DFT results

Compound & Symmetry & System & Theory & Remark & Result \\
\hline
Ga1 Nb6 Pd1 & Pm-3 & - & HSE06 & - & density of states within about 0.2 eV of the Fermi energy 1.254 states/eV per atom \\
zirconium monochloride & P-3m1 & - & r²SCAN+rVV10 & - & bulk modulus B 47 GPa \\
RbUI6 & C2/m & - & r²SCAN+rVV10 & - & E$_{hull}$ 14 meV atom⁻¹; cohesion energy 3.06 eV per atom; D$_{calc}$ 4.88 g/cm^3; formation energy with SOC -1.128 eV per atom \\
C$_{12}$H$_8$Cl$_2$O$_9$Pb$_2$S$_2$ & P-1 & - & r²SCAN+rVV10 & - & number of electrons in occupied 3p states per Cl atom 5.1; Cl 3p-band center vs. VBM (occupied states) -3.29 eV \\
Au2 Ba1 Ga1 Ge1 & I-4m2 & - & rev-vdW-DF2 & - & lowest optical phonon frequency at Γ (imaginary shown as negative) 58.31 cm⁻¹ \\
F8 Li2 Pu1 & C2/m & - & r²SCAN & - & average electron effective mass 22.00 m_e \\
TiSi$_2$/Si (111), with interfacial B & - & - & r²SCAN with HSE06 band edges & this method failed its lab check & n-type SBH 0.53 eV; p-type SBH 0.58 eV \\
As2 Cr1 Zr1 & P-3m1 & - & r²SCAN & - & real permittivity ε′ at 633 nm 1.0; imaginary relative permittivity (2nk) at 633 nm 12 \\
Ba6 S1 Se3 Te2 & C2/m & - & r²SCAN+rVV10 and r²SCAN & - & hole Fröhlich coupling constant 2.49; polaronic binding energy of a hole 54 meV; effective mass of the hole polaron 1.0 m_e; mean energy of the longitudinal polar phonons 21 meV \\
VCrRhIr & Pmmm & 193Ir Mössbauer spectrum & r²SCAN & - & isomeric shift of iridium referred to Ir metal 1.44 mm/s \\
Ba1 In1 Mg4 & Cmcm & - & r²SCAN & - & imaginary part of the dielectric constant due to interband transitions at 3 eV 9.0; imaginary part of the dielectric constant due to interband transitions at 5 eV 2.4 \\
Nb3 Ti1 & Fm-3m & - & MACE-MPA-0 (machine-learned potential) & without LO-TO splitting & maximum zone-center phonon frequency (no LO-TO splitting) 210 cm⁻¹ \\
Ga1 Li1 S4 Zn2 & Pmn2$_1$ & phosphorus replacing sulfur & r²SCAN+rVV10, against HSE06's band edges & - & depth of the donor charge transition level from the CBM 2.93 eV; E$_A$ − E$_V$ 1.50 eV; depth of the deepest CTL from the closest band edge 1.50 eV; acceptor PL peak energy 1.81 eV; classical capture barrier 1.51 eV \\
Al3 Cr1 O6 & Pc & at T = 300 K & r²SCAN+U & - & wavenumber below which vibrational modes carry 50% of the heat current 123 cm⁻¹; wavenumber below which vibrational modes carry 90% of the heat current 259 cm⁻¹ \\
Ac1 Ce2 La1 N4 & P2/m & - & r²SCAN & - & N 2p contribution to N(E$_F$) in states per eV per N atom 0.032 \\
Nb2 Pd1 Ru1 Sn2 & I-42d & - & r²SCAN & - & V/N 19.8 Å^3/atom \\